At the r2SCAN+U level, triclinic Na$_6$Cu$_9$(PO$_4$)$_8$ (P$\bar{1}$) shows a volume of the conventional unit cell of 625.9 Å³, a number of formula units Z of 1 and a volume per atom of 11.38 Å³.

At the MACE-MPA-0 (machine-learned potential) level, tetragonal AgAlSn (I4mm) shows a volume of the conventional unit cell (6 atoms) of 124.7 Å³ and a volume per atom of 20.79 Å³.

According to PET-OMat-S (machine-learned potential), orthorhombic RuIr$_2$NiSi$_8$ (Cmmm) has a volume of the conventional unit cell of 360.1 Å³ and a number of formula units Z of 2.

According to GGA-PBE, hexagonal CsPt$_2$Zn (P6$_3$/mmc) has a volume of the conventional unit cell of 230.9 Å³ and a number of atoms in the cell of 8.

According to GGA-PBE, rock-salt TiC has a volume of the conventional unit cell of 81.54 Å³, a number of atoms in the cell of 8 and a volume per atom of 10.19 Å³.

According to HSE06 hybrid DFT, orthorhombic Ca$_2$SeF$_2$ (Fmmm) has a volume of the conventional unit cell (Z = 4) of 353.4 Å³ and a volume per atom of 17.67 Å³.

According to GGA-PBEsol, trigonal In$_5$BN$_4$P$_2$ (P3m1) has a volume of the conventional unit cell of 196.3 Å³ and a number of atoms in the cell of 12.

According to GGA-PBE, orthorhombic ScBeB$_4$ (Cmmm) has a volume of the conventional unit cell of 203.3 Å³ and a number of atoms in the cell of 24.

According to r2SCAN meta-GGA, monoclinic MgPdGa$_3$ (P2$_1$/c) has a volume of the conventional unit cell of 344.6 Å³ and a number of atoms in the cell of 20.

At the PET-OMat-S (machine-learned potential) level, orthorhombic Ni$_2$In$_3$Al (Cmmm) shows a volume of the conventional unit cell of 454.2 Å³, a number of atoms in the cell of 24 and a volume per atom of 18.93 Å³.

According to GGA-PBEsol, orthorhombic TiPt$_3$Li$_2$ (Cmmm) has a volume of the conventional unit cell of 162.8 Å³ and a number of atoms in the cell of 12.

At the PET-OMat-S (machine-learned potential) level, monoclinic SnCd$_5$S$_3$TeSe$_2$ (Cm) shows a volume of the conventional unit cell (Z = 2) of 585.5 Å³.

According to HSE06 hybrid DFT, rhombohedral PbMgO$_3$ (R3c) has a volume of the conventional unit cell (hexagonal axes) of 358.5 Å³ and a number of atoms in the cell of 30.

At the BEEF-vdW level, monoclinic Sb$_4$Se$_4$TeS (C2/m) shows a volume of the conventional unit cell of 604.2 Å³ and a number of formula units Z of 2.

According to r2SCAN+rVV10, AlH2SBr3 (P21) has a volume of the conventional unit cell of 331.9 Å³ and a number of atoms in the cell of 14.

At the GGA-PBEsol level, tetragonal Al$_3$Au$_4$Zn (P4/mmm) shows a volume of the conventional unit cell of 126.8 Å³ and a number of atoms in the cell of 8.

According to SevenNet-0 (machine-learned potential), triclinic Cs$_2$Ti$_2$TeSe$_3$ (P1) has a volume of the conventional unit cell of 311.8 Å³ and a number of atoms in the cell of 8.

At the PET-OMat-S (machine-learned potential) level, half-Heusler ScNiSb shows a volume of the conventional unit cell of 227.4 Å³, a number of formula units Z of 4 and a volume per atom of 18.95 Å³.

At the r2SCAN+rVV10 level, trigonal MgSb$_4$Se$_7$ (P$\bar{3}$m1) shows a volume of the conventional unit cell of 314.0 Å³ and a number of formula units Z of 1.

At the r2SCAN meta-GGA level, orthorhombic VNiSi$_2$ (Cmmm) shows a volume of the conventional unit cell (Z = 12) of 582.2 Å³ and a volume per atom of 12.13 Å³.

According to r2SCAN+rVV10, orthorhombic SrSCl (Immm) has a volume of the conventional unit cell (12 atoms) of 324.8 Å³.

According to HSE06+D3, monoclinic Zn$_2$P$_2$Se$_6$ (C2/m) has a volume of the conventional unit cell of 436.0 Å³ and a number of formula units Z of 2.

According to vdW-DF-C09, tetragonal Pb$_2$ZrSnO$_6$ (P4mm) has a volume of the conventional unit cell of 142.7 Å³ and a number of formula units Z of 1.

According to PBEsol+D3(BJ), tetragonal SbGaO$_2$S (P4mm) has a volume of the conventional unit cell (5 atoms) of 75.79 Å³ and a volume per atom of 15.16 Å³.

According to r2SCAN meta-GGA, tetragonal YPd$_2$Cu (I4/mmm) has a volume of the conventional unit cell (Z = 2) of 135.2 Å³.

According to rVV10, hexagonal GdHBr$_2$ (P6$_3$/mmc) has a volume of the conventional unit cell (Z = 2) of 183.5 Å³ and a volume per atom of 22.94 Å³.

At the MACE-MPA-0 (machine-learned potential) level, MgZnGe2O6 (Cm) shows a volume of the conventional unit cell of 230.1 Å³ and a number of atoms in the cell of 20.

According to r2SCAN+rVV10, rhombohedral Ca$_2$SbAt (R$\bar{3}$m) has a volume of the conventional unit cell (hexagonal axes, Z = 3) of 424.6 Å³.

At the SevenNet-l3i5 (machine-learned potential) level, Zr5AgSb3 (P63/mcm) shows a volume of the conventional unit cell of 390.6 Å³, a number of formula units Z of 2 and a volume per atom of 21.70 Å³.

According to vdW-DF-C09, monoclinic Cd$_2$SSe (Cm) has a volume of the conventional unit cell of 642.0 Å³ and a number of atoms in the cell of 24.

According to r2SCAN meta-GGA, tetragonal Li$_2$SiF$_6$ (P4$_2$/m) has a volume of the conventional unit cell (Z = 2) of 199.4 Å³ and a volume per atom of 11.08 Å³.

According to rev-vdW-DF2, rhombohedral LaAuSTe (R$\bar{3}$m) has a volume of the conventional unit cell (hexagonal axes, 24 atoms) of 680.6 Å³ and a volume per atom of 28.36 Å³.